huntite-type YGa<sub>3</sub>B<sub>4</sub>O<sub>12</sub> | r2SCAN | maximum TSM electromechanical coupling k² 11.9 % | maximum e<sub>31</sub>,f 1.59 C m⁻² | highest figure of merit for piezoelectric energy harvesting 25.5 GPa
Ba6Sr2RhAu (space group Fm-3m) | r2SCAN | average atomic basin volume of barium from Bader analysis 42.8 Å^3 | average atomic basin volume of strontium from Bader analysis 87.4 Å^3 | average atomic basin volume of rhodium from Bader analysis 44.4 Å^3 | average atomic basin volume of gold from Bader analysis 47.4 Å^3
Ba2BiMgO6 (space group Fm-3m) | r2SCAN | density of states at the Fermi level 0.55 per eV per atom
BaIn2Te2Se2 (space group Cccm) | r²SCAN+rVV10 | C<sub>44</sub> 11.0 GPa | C<sub>55</sub> 16.1 GPa | C<sub>66</sub> 17.0 GPa
Nb9Mo7 (space group Pm-3m) | r2SCAN | formation enthalpy -0.1 eV atom⁻¹
GaMgSrGe<sub>2</sub> (space group I-4m2) | r2SCAN | small-sphere absorption in water over the 400–700 nm range 9.7 μm²/μm³ | small-sphere absorption in water over the 700–1350 nm range 6.0 μm²/μm³
PtVTiS<sub>6</sub> (space group Cm), ε<sub>biax</sub> = -2% in the (010) plane | r²SCAN+D3(BJ) | longest Ti bond length in the first coordination shell 2.492 Å | strain perpendicular to the (010) plane 0.641 %
Lu<sub>3</sub>B<sub>5</sub>O<sub>12</sub> (space group Pmna), O vacancy, 4h position, fractional coordinates 0, 0.24, 0.07, optimal growth conditions for forming this defect | r²SCAN with HSE06 band edges (remark: further charges may be stable) | formation energy (E<sub>F</sub> = E<sub>g</sub>/2) 1.75 eV